We ran r2SCAN+rVV10 on CrSe2 (R3m, no. 160) (absolute temperature 600 K) and found that its lattice thermal conductivity (a) is 19 W/(m K), its lattice thermal conductivity (b) is 19 W/(m K) and its lattice thermal conductivity (c) is 1.2 W/(m K).